Calculated properties

crystal & space group & method & result & experiment \\
\hline
MnBa2S3 & Cmcm & DFT (r2SCAN) & mean-field ordering temperature 183 K; Curie–Weiss temperature -219 K; magnon band width 21 meV; spin-wave velocity v_sw (maximum) 13 km s⁻¹ & MnBa2S3 (K2AgI3 type, Pnma): Curie-Weiss temperature -210 K (Curie-Weiss fit above 300 K, magnetic susceptibility) \\
CaFeRuAs2 & I-4m2 & DFT (r2SCAN) & mean-field ordering temperature 1030 K; Curie–Weiss temperature -798 K; magnon band width 226 meV; spin-wave velocity v_sw (maximum) 85 km s⁻¹ & - \\
PtPdTi2 & P4/mmm & DFT (r2SCAN) & mean-field ordering temperature 332 K; magnon band width 609 meV & - \\
ScFe2Ba3O9 & P-3m1 & DFT (r2SCAN) & mean-field ordering temperature 384 K; Curie–Weiss temperature 384 K; magnon band width 125 meV & - \\
Zn2V5 & I4/mmm & DFT (r2SCAN) & mean-field ordering temperature 1140 K; spin-wave velocity v_sw (maximum) 120 km s⁻¹ & - \\
FeCaF5 & C2/c & r2SCAN+U & mean-field ordering temperature 146 K; Curie–Weiss temperature -151 K; magnon band width 15 meV; spin-wave velocity v_sw (maximum) 8.7 km s⁻¹ & FeCaF5 (P21/c): Curie-Weiss temperature -202 K (powder, magnetic susceptibility) \\
FeNb5Ta2 & Pbam & DFT (r2SCAN) & mean-field ordering temperature 467 K; Curie–Weiss temperature 396 K; magnon band width 208 meV & - \\
RuNiLaP2 & I-4m2 & DFT (r2SCAN) & mean-field ordering temperature 99 K; Curie–Weiss temperature 99 K; magnon band width 142 meV & - \\